Calculated properties

| Compound | Space group | Functional | Result |
|---|---|---|---|
| hexagonal close-packed La | - | PBEsol | unit cell volume (2 atoms) 68.97 Å³ |
| NaCuH₂S₂ | Pccm, #49 | PET-OMat-S (machine-learned potential) | unit cell volume (12 atoms) 202.2 Å³ |
| hafnium palladium silicide (Hf₂PdSi₂) | Immm, #71 | r2SCAN+SOC | unit cell volume 164.5 Å³; number of formula units Z 2; volume per atom 16.45 Å³ |
| BaIrAlO6 | P312 | r2SCAN | unit cell volume (9 atoms) 127.7 Å³ |
| cadmium titanium oxide (Cd₂TiO₄) | Fd3̄m, #227 | r2SCAN | unit cell volume (56 atoms) 726.9 Å³ |
| tin silicide (Sn₂Si) | P3m1, #156 | r2SCAN | unit cell volume 178.8 Å³; number of formula units Z 2; volume per atom 29.79 Å³ |
| intermetallic IrCo₄Al₅ | P4/mmm, #123 | HSEsol | unit cell volume (10 atoms) 113.6 Å³ |
| cubic perovskite LaScO₃ | Pm3̄m, #221 | PET-OMat-S (machine-learned potential) | unit cell volume (Z = 1) 67.74 Å³; volume per atom 13.55 Å³ |
| Ti2Ni2GeSi | P21/m | r2SCAN | unit cell volume 160.0 Å³; number of formula units Z 2 |
| hafnium niobium carbide (HfNb₃C₃) | I4₁32, #214 | r2SCAN | unit cell volume 728.0 Å³; number of formula units Z 8 |
| Cd3ZnSe4 | P3m1 | PBEsol | unit cell volume 213.7 Å³; number of formula units Z 1; volume per atom 26.71 Å³ |
| Ta2Ti5 | I4/mmm | HSE06 | unit cell volume 244.7 Å³; number of atoms in the cell 14 |
| AgSc₂AsSe₂ | I4̄m2, #119 | r2SCAN+rVV10+SOC | unit cell volume (12 atoms) 328.5 Å³; volume per atom 27.38 Å³ |
| intermetallic YZrRu | Pnma, #62 | PBEsol | unit cell volume (12 atoms) 256.6 Å³ |
| holmium lutetium sulfide (HoLuS₃) | R3, #146 | r2SCAN | unit cell volume (hexagonal axes) 759.6 Å³; number of formula units Z 6; volume per atom 25.32 Å³ |
| Re₃Se₄F | C2/m, #12 | r2SCAN+rVV10 | unit cell volume (32 atoms) 732.8 Å³; volume per atom 22.90 Å³ |
| intermetallic TaCu₆Al₅ | Cmmm, #65 | PET-MAD-S 1.6 (machine-learned potential) | unit cell volume 321.4 Å³; number of formula units Z 2 |
| intermetallic NiAg₃Al₆ | Pnnm, #58 | r2SCAN | unit cell volume 320.6 Å³; number of atoms in the cell 20 |
| AlB₂P₃ | P6₃mc, #186 | MACE-MPA-0 (machine-learned potential) | unit cell volume 170.0 Å³; number of formula units Z 2 |
| sodium praseodymium ruthenium oxide (NaPr₂RuO₆) | P2₁/c, #14 | r2SCAN | unit cell volume 261.8 Å³; number of atoms in the cell 20 |
| Ag₃Pb₂Si₃P₆ | I4̄3m, #217 | r2SCAN+rVV10 | unit cell volume (Z = 4) 1143 Å³ |
| lawrencite (FeCl2) | R-3m | optB88-vdW | unit cell volume (hexagonal axes) 186.9 Å³; number of atoms in the cell 9 |
| TiRh3 | Pm-3m | PBEsol | unit cell volume 54.82 Å³; number of formula units Z 1; volume per atom 13.70 Å³ |
| GaNO₄ | P3₁21, #152 | MACE-MPA-0 (machine-learned potential) | unit cell volume (18 atoms) 194.8 Å³ |